According to r²SCAN+rVV10, Zn₃Bi (space group R3̄m, No. 166) has a density of 8.76 g/cm³, an energy above competing phases of 148 meV/atom, a cohesive energy of 1.75 eV/atom and a states at Fermi level of 0.30 per eV per atom.

At the r²SCAN+rVV10 level, amorphous Al62Y21Hf17 oxide (remark: a learned potential made the glass) shows a density of 4.952 g/cm³, a Young's modulus of 141.161 GPa, a mean coordination of the cations of 5.276, a mean bond length of 2.005 Å and a formation energy of -3.458 eV/atom.

At the r²SCAN+rVV10 level, BaCaZnP₂ (space group Cmc2₁, No. 36) shows a density of 4.13 g/cm³, an energy above competing phases of -32 meV/atom and a cohesive energy of 3.82 eV/atom.

At the r²SCAN+rVV10 level, amorphous Sb₅₇Te₄₃ (remark: a learned potential made the glass) shows a density of 6.00 g/cm³.